Calculated properties

KIF (space group I4/mmm) / r2SCAN+rVV10 / in-plane (ab) electron effective mass: 1.6 m₀ / c-axis electron effective mass: 0.54 m₀
HgBeTe2 (space group Pmc21) / r2SCAN+rVV10 / calculated nonpolar reference bandgap: 0.58 eV